With r2SCAN+D4, we obtain for Cd2SCl2 (space group P3m1) a unit-cell volume of 124.8 Å³ and a number of formula units Z of 1. With HSE, we obtain for Sc3Bi2AgSe8 (space group R3m) a unit-cell volume (hexagonal axes) of 1162 Å³ and a number of formula units Z of 3. With vdW-DF-C09, we obtain for Cd5SSe2Te2 (space group I4mm) a unit-cell volume of 482.5 Å³ and a number of formula units Z of 2. With PET-OMat-S (machine-learned potential), we obtain for Hf2ZrTa3Mn6 (space group Cmmm) a unit-cell volume of 361.4 Å³ and a number of atoms in the cell of 24. Calculations on PbHgSe2 (space group P-3m1) with GGA-PBEsol yield a unit-cell volume (4 atoms) of 103.7 Å³. Calculations on Mg2Pt5As2 (space group P4/mmm) with PET-OMat-S (machine-learned potential) yield a unit-cell volume of 154.8 Å³ and a number of atoms in the cell of 9. Calculations on CsInI2 (space group P-3m1) with GGA-PBEsol yield a unit-cell volume of 192.1 Å³, a number of atoms in the cell of 4 and a volume per atom of 48.03 Å³. Calculations on Ta2Mo (space group I4/mmm) with r²SCAN yield a unit-cell volume of 102.7 Å³ and a number of formula units Z of 2. With r²SCAN, we obtain for B2 PdMg a unit-cell volume of 31.30 Å³, a number of atoms in the cell of 2 and a volume per atom of 15.65 Å³. Calculations on RuPt (space group P4/mmm) with GGA-PBEsol yield a unit-cell volume (Z = 1) of 28.26 Å³. With DFT-LDA, we obtain for AgCu2Al3 (space group P2/m) a unit-cell volume of 82.87 Å³ and a number of atoms in the cell of 6. Calculations on t-HfO2 with r2SCAN+rVV10 yield a unit-cell volume (6 atoms) of 65.94 Å³. With r²SCAN, we obtain for NbNi4Ru (space group F-43m) a unit-cell volume of 288.7 Å³ and a number of atoms in the cell of 24. Calculations on TiFe2Ga (space group Fm-3m) with GGA-PBEsol yield a unit-cell volume (Z = 4) of 190.0 Å³. Calculations on Li2MgBeH6 (space group P2_1/m) with r²SCAN yield a unit-cell volume of 168.6 Å³ and a number of formula units Z of 2. Calculations on Ce2CuRuSi2 (space group P-4m2) with GGA-PBEsol yield a unit-cell volume (Z = 1) of 110.8 Å³. With GGA-PBEsol, we obtain for TiZn (space group P4/mmm) a unit-cell volume of 29.67 Å³ and a number of atoms in the cell of 2. With Stillinger-Weber (force field), we obtain for HgZn2S2Se (space group R3m) a unit-cell volume (hexagonal axes, Z = 3) of 401.9 Å³ and a volume per atom of 22.33 Å³. Calculations on Co (space group Pm-3n) with r2SCAN+rVV10 yield a unit-cell volume (8 atoms) of 86.53 Å³. Calculations on HfTeHBr (space group R3m) with HSE06+D3(BJ) yield a unit-cell volume (hexagonal axes) of 234.1 Å³ and a number of atoms in the cell of 12. With MACE-MPA-0 (machine-learned potential), we obtain for AgFeCl3I (space group P1) a unit-cell volume of 214.7 Å³ and a number of atoms in the cell of 6. With MACE-MPA-0 (machine-learned potential), we obtain for NaBiRu2O6 (space group R3) a unit-cell volume (hexagonal axes) of 361.8 Å³ and a number of formula units Z of 3. Calculations on Y2InSe (space group R-3m) with r2SCAN+SOC yield a unit-cell volume (hexagonal axes) of 319.6 Å³ and a number of formula units Z of 3. Calculations on Li6LaAs3 (space group R-3m) with r²SCAN yield a unit-cell volume (hexagonal axes) of 1039 Å³ and a number of formula units Z of 6.